When Cs2FeGaS4 [C2] is calculated with DFT-LDA, the unit cell volume is 437.5 Å³ and the number of atoms in the cell is 16.
When In24NbAs7O56 [No. 5] is calculated with r²SCAN, the unit cell volume (176 atoms) is 2029 Å³.
We ran DFT-LDA on GeC [P63/mmc] and found that its unit cell volume (Z = 2) is 61.92 Å³.
We ran HSE on MgHg2S3 [No. 9] and found that its unit cell volume is 594.8 Å³ and its number of atoms in the cell is 24.
We ran r2SCAN+rVV10 on TlErCdCl6 [P-31c] and found that its unit cell volume (Z = 2) is 539.5 Å³.
We ran PET-MAD-S 1.6 (machine-learned potential) on AgCu3Al3 [No. 160] and found that its unit cell volume (hexagonal axes, 21 atoms) is 299.0 Å³.
We ran r²SCAN on cubic perovskite BaMoO3 [No. 221] and found that its unit cell volume (Z = 1) is 65.87 Å³ and its volume per atom is 13.17 Å³.
When BiZnO3 [No. 146] is calculated with r2SCAN+rVV10, the unit cell volume (hexagonal axes, Z = 6) is 375.6 Å³.
We ran r²SCAN on CsBOF2 [Cmc21] and found that its unit cell volume is 335.6 Å³ and its number of atoms in the cell is 20.
When GePb8C3 [No. 156] is calculated with PET-OMAD-S (machine-learned potential), the unit cell volume (Z = 1) is 302.7 Å³ and the volume per atom is 25.23 Å³.
We ran r²SCAN on CaO2 [Cmcm] and found that its unit cell volume (12 atoms) is 168.7 Å³ and its volume per atom is 14.06 Å³.
When InGaAl2N4 [No. 187] is calculated with GGA-PBEsol, the unit cell volume is 92.66 Å³ and the number of formula units Z is 1.
We ran SevenNet-l3i5 (machine-learned potential) on AlIn2Ga3As2Sb4 [C222] and found that its unit cell volume (Z = 2) is 580.9 Å³.
We ran r²SCAN on ZrZn2Ga [No. 123] and found that its unit cell volume (Z = 1) is 65.56 Å³.
When BaScAgSe3 [No. 11] is calculated with r²SCAN, the unit cell volume (12 atoms) is 313.3 Å³.
We ran GGA-PBEsol on CdZnO2 [No. 156] and found that its unit cell volume is 167.4 Å³ and its number of formula units Z is 3.
We ran SevenNet-l3i5+D3(BJ) (machine-learned potential) on alpha-Al2O3 [No. 167] and found that its unit cell volume (hexagonal axes, 30 atoms) is 257.6 Å³.
We ran PET-MAD-S 1.6 (machine-learned potential) on InGa3PSb3 [No. 38] and found that its unit cell volume is 448.1 Å³ and its number of atoms in the cell is 16.
When ZrInSi2 [P4/mmm] is calculated with optB88-vdW, the unit cell volume (4 atoms) is 75.05 Å³.
When KVO3 [No. 99] is calculated with r2SCAN+rVV10, the unit cell volume is 64.40 Å³ and the number of atoms in the cell is 5.
When SrFeRhP2 [No. 119] is calculated with r²SCAN, the unit cell volume is 175.4 Å³ and the number of formula units Z is 2.
When Zr3NbPd2 [P4/mmm] is calculated with r²SCAN, the unit cell volume is 115.0 Å³ and the number of formula units Z is 1.
When ZnBi2S4 [No. 164] is calculated with rev-vdW-DF2, the unit cell volume is 370.5 Å³, the number of atoms in the cell is 14 and the volume per atom is 26.47 Å³.
We ran AM05 on Pb2SeS [No. 123] and found that its unit cell volume is 109.4 Å³ and its number of atoms in the cell is 4.
When Na15CuSi16O16N16 [P1] is calculated with r²SCAN, the unit cell volume (Z = 1) is 735.4 Å³ and the volume per atom is 11.49 Å³.
When 2H-LiTaS2 [No. 194] is calculated with r²SCAN, the unit cell volume (8 atoms) is 125.9 Å³ and the volume per atom is 15.74 Å³.
When YInCl6 [No. 15] is calculated with vdW-DF-cx, the unit cell volume is 865.1 Å³ and the number of formula units Z is 4.
When Na2MoO4 [No. 227] is calculated with r2SCANh, the unit cell volume (Z = 8) is 740.9 Å³ and the volume per atom is 13.23 Å³.
We ran r²SCAN on Pr6O8(O2) [P1] and found that its unit cell volume (16 atoms) is 251.7 Å³.
We ran GGA-PBEsol on BiF3 [Pnma] and found that its unit cell volume is 223.0 Å³ and its number of atoms in the cell is 16.
When CsGeI2Br [Pmmm] is calculated with PET-OMat-S (machine-learned potential), the unit cell volume (Z = 1) is 203.8 Å³.
When SrZn2 [Cmmm] is calculated with PET-OMat-S (machine-learned potential), the unit cell volume is 155.1 Å³ and the number of atoms in the cell is 6.